When IrAuBr₄ (C2/c, monoclinic) is calculated with r2SCAN+rVV10, the 5d-projected electron count per Au site in the occupied bands is 9.7, the occupied Au 5d band center relative to the valence band maximum is -2.30 eV, the 5d-projected electron count per Ir site in the occupied bands is 7.6, the occupied Ir 5d band center relative to the valence band maximum is -2.19 eV, the 4p-projected electron count per Br site in the occupied bands is 5.2 and the occupied Br 4p band center relative to the valence band maximum is -3.19 eV.